According to r²SCAN, MoCo₂Zn (space group #123) has an abs. cross section per particle volume (small sphere in water, 400–700 nm) of 10 μm²/μm³ and an abs. cross section per particle volume (small sphere in water, 700–1350 nm) of 4.6 μm²/μm³.

According to r²SCAN, TaGaAl2 (space group I4/mmm) has an abs. cross section per particle volume (small sphere in water, 400–700 nm) of 5.3 μm²/μm³ and an abs. cross section per particle volume (small sphere in water, 700–1350 nm) of 2.0 μm²/μm³.

At the r²SCAN level, La₂Rh₁₂Si₇ (space group #174) shows an abs. cross section per particle volume (small sphere in water, 400–700 nm) of 15 μm²/μm³ and an abs. cross section per particle volume (small sphere in water, 700–1350 nm) of 4.1 μm²/μm³.

At the r²SCAN level, BaPd₃Sn₂ (space group #191) shows an abs. cross section per particle volume (small sphere in water, 400–700 nm) of 23 μm²/μm³ and an abs. cross section per particle volume (small sphere in water, 700–1350 nm) of 9.2 μm²/μm³.

At the r²SCAN level, Ba₆PtIn₂O (space group #225) shows an abs. cross section per particle volume (small sphere in water, 400–700 nm) of 24 μm²/μm³ and an abs. cross section per particle volume (small sphere in water, 700–1350 nm) of 13 μm²/μm³.

At the r²SCAN+rVV10 level, rock-salt LaS (space group Fm-3m) shows an abs. cross section per particle volume (small sphere in water, 400–700 nm) of 48 μm²/μm³ and an abs. cross section per particle volume (small sphere in water, 700–1350 nm) of 9.7 μm²/μm³.

At the r²SCAN+rVV10 level, BiScS₂ (space group #13) shows an abs. cross section per particle volume (small sphere in water, 400–700 nm) of 14 μm²/μm³ and an abs. cross section per particle volume (small sphere in water, 700–1350 nm) of 13 μm²/μm³.

According to r²SCAN, Ca₇Sb₃O₂ (space group #139) has an abs. cross section per particle volume (small sphere in water, 400–700 nm) of 3.5 μm²/μm³ and an abs. cross section per particle volume (small sphere in water, 700–1350 nm) of 9.4 μm²/μm³.